crystal & space group & system & measured & functional & remark & result \\
\hline
Bi1 Fe2 Nb1 O6 & R3 & - & - & optB88-vdW & - & maximum local spin moment 3.566 Bohr magnetons \\
CuAs2O6 & P-1 & - & - & rev-vdW-DF2 & - & maximum local spin moment 0.567 Bohr magnetons \\
FrMnBr3 & P63/mmc & (10-10) surface, 6.6 Å film & - & DFT-HSE06 & not the ground state & maximum local spin moment 4.653 Bohr magnetons \\
Mn2 O6 Ti1 & P-31m & - & - & DFT (LDA) & not the ground state & maximum local spin moment 2.321 Bohr magnetons \\
CrSbF6 & R-3 & - & - & DFT-r2SCAN & doubtful: two programs disagree under PBEsol & maximum local spin moment 2.560 Bohr magnetons \\
Al3 Ga1 In3 P7 & Cm & neutral V(P) defect (site 1 of 7), supercell of 42 atoms & - & r2SCAN+D3(BJ) & - & maximum local spin moment 0.100 Bohr magnetons \\
Al1 Cr1 & Fd-3m & - & - & DFT-PBEsol & - & maximum local spin moment 1.351 Bohr magnetons; magnetocrystalline anisotropy energy (MAE, easy axis positive) 0.000 meV/atom; MAE per unit volume (positive for easy-axis anisotropy) 0.000 MJ/m³; orbital moment of the most magnetic element -0.004 Bohr magnetons \\
Al1 Fe2 Ir2 Sn1 Ti2 & P-4m2 & - & - & HISS & doubtful: the cells may be in different spin or electronic states, so their differences needn't come from the stated change & maximum local spin moment 1.016 Bohr magnetons \\
ordered Sr0.5Ca0.5CuF4 & I-4 & - & - & r2SCAN+D3(BJ) & - & maximum local spin moment 0.783 Bohr magnetons \\
Mg7 Mn1 O8 & P4/mmm & +0.5% [110] uniaxial strain & - & DFT-r2SCAN & - & maximum local spin moment 4.501 Bohr magnetons; 50th-percentile optical transition energy 11.89 eV; strain-induced change in total energy 0.196 meV/atom; axial stress under uniaxial loading (tensile positive) 1.526 GPa \\
Br1 Cr1 I2 & Ama2 & - & - & DFT-r2SCAN & not the ground state & maximum local spin moment 3.145 Bohr magnetons \\
Sr3CaS4 & Cmmm & P substituting for S (next to 1 Ca and 5 Sr), 1 in 16 & - & DFT-r2SCAN & doubtful: two programs disagree under PBEsol & maximum local spin moment 0.631 Bohr magnetons \\
ordered Cs1.5Rb0.5KSb & P3m1 & Ba(K) defect (site 1 of 2), substituted fraction x = 1/8 & - & DD-r2SCANH & - & maximum local spin moment 0.081 Bohr magnetons \\
O5 Ti2 V1 & C2/c & neutral O(i) defect, supercell of 32 atoms & - & DFT-r2SCAN & - & maximum local spin moment 1.808 Bohr magnetons \\
cubic K2ReCl6 & - & - & ordered moment = 2.6 μB (for Re, 4.2 K) & vdW-DF-cx & not the ground state & maximum local spin moment 2.156 Bohr magnetons \\
Mn1 N2 O2 & P-3m1 & - & - & CAM-B3LYP & - & maximum local spin moment 3.025 Bohr magnetons \\